| formula | space group | system | method | remark | result | experiment |
|---|---|---|---|---|---|---|
| Rh2Ga9 | P21/c | - | r2SCAN meta-GGA | - | calculated electronic band gap 0.00 eV | Rh2Ga9 (distorted Co2Al9 type): band gap 0 eV (a metal, no gap) |
| RhWV6 | Cmmm | - | r2SCAN meta-GGA | - | N_3d(EF) of V in states/(eV·V atom) 0.80; N_5d(EF) of W in states/(eV·W atom) 0.34; N_4d(EF) of Rh in states/(eV·Rh atom) 0.23 | - |
| Cu2Sb-type MnAlGe | P4/nmm | at 300 K | r2SCAN meta-GGA | metallic, and in good metals electrons carry most of the heat; the lattice part leaves out scattering by electrons, so may be too high | carrier thermal conductivity LσT at 300 K calculated with PBEsol 17 W/m-K; κL along a 11 W/m-K; b-direction phonon thermal conductivity kph 11 W/m-K; κ_lat (c axis) 10 W/m-K | - |
| ordered BaN3I0.5Br0.5 | Pm | - | HSE12s | - | calculated direct gap Eg,dir 4.604 eV | - |
| Hf2NbC3 | P-3m1 | (10-11) surface, ending in Hf over C and Hf | r2SCAN meta-GGA | - | work function φ 3.13 eV | - |
| ScLaSe3 | Pnma | - | r²SCAN+rVV10 | - | CBM effective mass 0.54 m_0 | - |
| PaLaRa2O6 | C2/m | - | r2SCAN meta-GGA | - | Vzz at the Pa nucleus -10.2 ×10²¹ V/m²; asymmetry parameter η of the Pa EFG tensor 0.70 | - |
| CuLa2O4 | Cmce | - | HSE06 hybrid DFT | - | calculated electronic band gap 3.28 eV | - |
| Li2ZrO3 | Cmcm | - | r2SCAN meta-GGA | - | magnetic moment 0.00 μB/atom | - |
| ZnAu4PdMg2 | P4/mmm | - | r2SCAN meta-GGA | - | N_4d(EF) of Pd in states/(eV·Pd atom) 0.28; N_5d(EF) of Au in states/(eV·Au atom) 0.072; N_3d(EF) of Zn in states/(eV·Zn atom) 0.004 | - |
| SnAlSr | P-6m2 | - | r2SCAN meta-GGA | - | crystallographic density Dx 4.41 g/cc; formation energy ΔEcp relative to the most competing phases 21 meV/atom; cohesive energy of the solid 3.39 eV per atom; total density of states (TDOS) at EF 0.36 per eV per atom | - |
| MoSi2-type Au2Al | I4/mmm | - | DFT (PBEsol) | - | density of electronic states g(E) within roughly 0.2 eV on either side of the Fermi level 0.235 states/eV per atom; average Fermi velocity 11.57 10⁵ m/s | - |
| C10H8CoN6O4S2 | P-1 | - | r²SCAN+rVV10 | - | Vzz at the Co nucleus -15.4 ×10²¹ V/m²; asymmetry parameter η of the Co EFG tensor 0.52; abs(CQ) for Co 156 MHz; highest Co NQR frequency 32.5 MHz; Vzz at the S nucleus 20.3 ×10²¹ V/m²; asymmetry parameter η of the S EFG tensor 0.09 | - |
| Pt3Cu2La | Cmmm | - | r²SCAN+SOC | - | calculated electronic band gap 0.00 eV | - |
| Pb4Sn3S7 | R3m | - | HSE06 hybrid DFT | - | calculated electronic band gap 0.28 eV | - |
| CaC2O4 | Pmna | - | r2SCAN meta-GGA | - | C 2p electron count per atom (filled states) 1.8; occupied C 2p band centre relative to the VBM -6.27 eV; O 2p electron count per atom (filled states) 4.8; occupied O 2p band centre relative to the VBM -3.26 eV | - |
| PdIrRh4 | P4/mmm | - | r2SCAN meta-GGA | - | L* value 92; a* value 0.00; CIELAB b* 2; C*ab 2 | - |
| Sr2SiS4 | P2_1/m | conduction electrons | HSE06 with spin–orbit coupling | - | Seebeck coefficient α for a doping density of 1e+18/cm³ at 300 K -484 μV/K; Seebeck coefficient α for a doping density of 1e+19/cm³ at 300 K -288 μV/K; Seebeck coefficient α for a doping density of 1e+20/cm³ at 300 K -115 μV/K; Seebeck coefficient α for a doping density of 1e+21/cm³ at 300 K -33 μV/K | - |
| AlHf2N | R3m | - | PET-OMAD-S (machine-learned potential) | - | elastic constant C44 92.19 GPa; ν (Hill average) 0.255; aggregate compressional wave velocity VP 4.967 km/s; isotropic aggregate VS 2.849 km/s; elastic Debye temperature θD 377.9 K | - |
| CdBe3S3Se | Pmm2 | -3% uniaxial strain along [100] | HSE06+BSE | - | 589 nm refractive index with excitonic contributions included 2.528 | - |
| B6C | R-3m | - | r2SCAN meta-GGA | - | pressure coefficient dω/dp of the highest optical phonon 5.7 cm-1/GPa; Gruneisen parameter of the highest phonon mode 1.01; lowest mode Grüneisen parameter γi, excluding modes below 50 cm-1 -0.12; K0 218 GPa | - |
| BiIn | P4/nmm | substitutional Lu on the In site, dopant: Lu, 12.5% | r2SCAN meta-GGA | doubtful: it relaxed to a cell whose proportions differ from the given one's by over 8% | density of electronic states g(E) within roughly 0.4 eV on either side of the Fermi level 0.340 states/eV per atom | - |
| UHgTl2S4 | P2/m | - | r²SCAN+rVV10 | - | CBM effective mass 2.10 m_0 | - |
| KZn4B3O9 | P2/c | - | r2SCAN meta-GGA | - | average on-site IFC (K) 22 N/m; average on-site IFC (Zn) 199 N/m; average on-site IFC (B) 622 N/m; average on-site IFC (O) 340 N/m | - |